Calculated properties

r²SCAN gives niobium cobalt germanide (NbCoGe) (Pnma, no. 62) a unit cell volume (12 atoms) of 167.8 Å³ and a volume per atom of 13.98 Å³. HSE06 gives indium gallium arsenide (InGa3As4) (Pmm2, no. 25) a unit cell volume of 193.9 Å³, a number of formula units Z of 1 and a volume per atom of 24.24 Å³. r²SCAN gives Ti4Cd2O (C2/m) a unit cell volume of 225.3 Å³ and a number of formula units Z of 2. r2SCAN+rVV10 predicts that CdI2-type hafnium disulfide has a unit cell volume of 67.11 Å³ and a number of formula units Z of 1. r²SCAN gives Mn3Cu2Zn3 (Immm) a unit cell volume (Z = 2) of 217.7 Å³. HSE06 gives aluminum gallium oxide (AlGa3O6) (Pc, no. 7) a unit cell volume of 181.5 Å³, a number of formula units Z of 2 and a volume per atom of 9.075 Å³. LDA predicts that YTh5 (P-3m1) has a unit cell volume (12 atoms) of 355.3 Å³. PBEsol gives WMoCSi (Pmm2, no. 25) a unit cell volume (Z = 1) of 50.74 Å³. PBE predicts that Ba4Zr2SnPbO12 (I4/mmm) has a unit cell volume of 613.7 Å³, a number of atoms in the cell of 40 and a volume per atom of 15.34 Å³. PET-OMAD-S (machine-learned potential) gives Mo2Si2C (P6_3/mmc, no. 194) a unit cell volume of 133.7 Å³ and a number of atoms in the cell of 10. r²SCAN predicts that intermetallic Nb20Co3Pt6Al (Pm, no. 6) has a unit cell volume of 496.5 Å³ and a number of formula units Z of 1. PBEsol predicts that magnesium cadmium selenide (MgCd4Se5) (I-4m2, no. 119) has a unit cell volume of 555.9 Å³, a number of formula units Z of 2 and a volume per atom of 27.79 Å³. r²SCAN gives intermetallic ScHfFe2 (P4/mmm, no. 123) a unit cell volume of 65.28 Å³ and a number of formula units Z of 1. PBE+D3 predicts that Cu2NBr (C2, no. 5) has a unit cell volume (Z = 2) of 140.8 Å³. PBEsol gives tantalum iridium silicide (TaIrSi) (Pnma, no. 62) a unit cell volume (Z = 4) of 174.5 Å³. r²SCAN predicts that Cs2SnCl4Br2 (I4/mmm, no. 139) has a unit cell volume (Z = 2) of 605.5 Å³. r2SCAN+D3(BJ) predicts that Zn2GeO4 (zinc germanate) (R-3, no. 148) has a unit cell volume (hexagonal axes) of 1659 Å³, a number of formula units Z of 18 and a volume per atom of 13.17 Å³. r2SCAN+rVV10 predicts that mercury zinc telluride (HgZn3Te4) (I-42m, no. 121) has a unit cell volume of 473.4 Å³, a number of formula units Z of 2 and a volume per atom of 29.59 Å³. HSE06 predicts that cubic tin dioxide (Pa-3, no. 205) has a unit cell volume (12 atoms) of 131.6 Å³. r²SCAN predicts that hafnium zirconium niobium nitride (HfZrNbN2) (R3m, no. 160) has a unit cell volume (hexagonal axes, Z = 3) of 202.8 Å³ and a volume per atom of 13.52 Å³. r²SCAN gives marcasite-type RuP2 (Pnnm) a unit cell volume (Z = 2) of 87.34 Å³. r²SCAN predicts that lead carbide (Pb7C2) (P2_1/m, no. 11) has a unit cell volume of 1901 Å³, a number of atoms in the cell of 72 and a volume per atom of 26.40 Å³. r²SCAN gives tin lead selenide (Sn4PbSe5) (I4/m, no. 87) a unit cell volume (20 atoms) of 552.3 Å³ and a volume per atom of 27.61 Å³. HSE06 gives tin titanium oxide (SnTi2O) (Cmmm, no. 65) a unit cell volume (8 atoms) of 124.4 Å³.